DFT results

[PET-OMAD-S+D3(BJ) (machine-learned potential)] In4AlP4As (R3m), +2% biaxial strain in the (11-20) plane: strain energy = 7.885 meV per atom, mean biaxial stress (tension positive) = 2.554 GPa
[hybrid DFT (HSE06)] CsH3P2O6 (P-1), (011) surface, ending in 2 H over half a plane of O and O, from the bulk band edges: surface electron affinity χ = -0.17 eV
[DFT (r2SCAN)] InCu₂Gd (No. 225): max. atomic-sphere spin moment m_s = 7.08 μ_B
[DFT (r2SCAN)] Ca2Ag2In3 (C2/m): bare plasma frequency ω_pl = 4.68 eV, root-mean-square Fermi velocity = 7.19 ×10⁵ m/s, product of electrical resistivity ρ and carrier mean free path λ = 17.9 ×10⁻¹⁶ Ω m², smallest intraband plasma frequency = 4.30 eV, largest intraband plasma frequency = 4.99 eV, ρλ along the most favorable axis = 16.7 ×10⁻¹⁶ Ω m²